{"compound": "Li2LaRhO4", "space_group": "P2/m", "method": "r2SCAN", "conventional cell volume [Å³]": 92.91, "number of atoms in the cell": 8}
{"compound": "triuranium silicide (U₃Si)", "space_group": "I4/mcm, #140", "method": "PET-MAD-S 1.6 (machine-learned potential)", "conventional cell volume [Å³]": 298.7, "number of atoms in the cell": 16}